DFT results

The point defect Zr_Si in glassy N57.14Si42.86 was studied in DFT-HSE06 (remark: this method missed its lab check in oxides; a learned potential made the glass; often inside a band), where its standard deviation over sites of the vertical charge transition level above the VBM, charge 0 to -1 equals 0.20 eV.
Within DFT-HSE06, a Pb-for-Ga substitution in a-O-In-Ga-Zn (14.3 at.% In, 14.3 at.% Ga and 14.3 at.% Zn, balance O) (remark: this method missed its lab check; a learned potential made the glass) is found to have a standard deviation over sites of the vertical charge transition level above the VBM, charge 0 to +1 of 0.27 eV and a standard deviation over sites of the vertical charge transition level above the VBM, charge -1 to 0 of 0.14 eV.
The point defect Ag_i in glassy Al50N50 was studied in DFT-HSE06 (remark: this method missed its lab check in oxides; a learned potential made the glass; only 3 of 6 sites gave a value; often inside a band), where its standard deviation over sites of the vertical charge transition level above the VBM, charge +1 to +2 equals 0.43 eV.
Interstitial C in amorphous Al2SiO5 was studied in DFT-HSE06 (remark: this method missed its lab check; a learned potential made the glass; HSE06 spreads holes too much in silica), where its standard deviation over sites of the vertical charge transition level above the VBM, charge +2 to +1 equals 0.34 eV, its standard deviation over sites of the vertical charge transition level above the VBM, charge +1 to +2 equals 1.16 eV, its standard deviation over sites of the vertical charge transition level above the VBM, charge +1 to 0 equals 1.35 eV, its standard deviation over sites of the vertical charge transition level above the VBM, charge 0 to +1 equals 0.60 eV, its standard deviation over sites of the vertical charge transition level above the VBM, charge -1 to 0 equals 0.62 eV and its standard deviation over sites of the vertical charge transition level above the VBM, charge -2 to -1 equals 0.57 eV.
The point defect Cl_i in glassy O66.67Ti33.33 was studied in DFT-HSE06 (remark: this method missed its lab check; a learned potential made the glass; only 3 of 6 sites gave a value), where its standard deviation over sites of the vertical charge transition level above the VBM, charge -1 to 0 equals 0.19 eV.
The point defect Cu_Hf in glassy O62.5Al25Hf12.5 was studied in DFT-HSE06 (remark: this method missed its lab check; a learned potential made the glass; only 3 of 6 sites gave a value), where its standard deviation over sites of the vertical charge transition level above the VBM, charge -1 to 0 equals 0.12 eV.
Within DFT-HSE06, C on O's site in amorphous SiO2 (remark: this method missed its lab check; a learned potential made the glass; HSE06 spreads holes too much in silica; often inside a band) is found to have a standard deviation over sites of the vertical charge transition level above the VBM, charge +1 to +2 of 0.59 eV and a standard deviation over sites of the vertical charge transition level above the VBM, charge -1 to -2 of 0.78 eV.